First-principles data

Q: What does HSE06 give for ZnSnO3 [No. 38]?
A: The unit-cell volume is 168.2 Å³ and the number of atoms in the cell is 10.

Task: estimate the r²SCAN result for Ti2TaC3 [No. 164].
Answer: unit-cell volume (Z = 1) 62.94 Å³ and volume per atom 10.49 Å³

Q: What does optB86b-vdW give for LaTe3 [No. 63]?
A: The unit-cell volume (16 atoms) is 512.8 Å³ and the volume per atom is 32.05 Å³.

Q: What does PBEsol give for ScCuSe2 [No. 156]?
A: The unit-cell volume (4 atoms) is 80.93 Å³ and the volume per atom is 20.23 Å³.

Q: What does r2SCAN+rVV10 give for Ca4TlN [No. 63]?
A: The unit-cell volume (Z = 4) is 629.0 Å³ and the volume per atom is 26.21 Å³.

Task: estimate the r²SCAN result for TbPdGe2 [No. 71].
Answer: unit-cell volume 618.2 Å³ and number of atoms in the cell 32

Task: estimate the r²SCAN result for double perovskite Cs2NaFeCl6.
Answer: unit-cell volume 1113 Å³ and number of atoms in the cell 40

Task: estimate the PET-OMat-S (machine-learned potential) result for TiWMoAl5 [No. 123].
Answer: unit-cell volume (Z = 1) 124.9 Å³

Q: What does LDA give for γ-Ca2SiO4 [Pnma]?
A: The unit-cell volume (Z = 4) is 366.5 Å³.

Task: estimate the PET-MAD-S 1.6 (machine-learned potential) result for In2Al5As4Bi3 [No. 160].
Answer: unit-cell volume (hexagonal axes) 1185 Å³ and number of formula units Z 3

Task: estimate the r²SCAN result for Na2ScFeO4 [No. 10].
Answer: unit-cell volume 88.74 Å³, number of formula units Z 1 and volume per atom 11.09 Å³

Q: What does vdW-DF3-opt2 give for RbPb2IBr4 [No. 140]?
A: The unit-cell volume (Z = 4) is 1071 Å³ and the volume per atom is 33.46 Å³.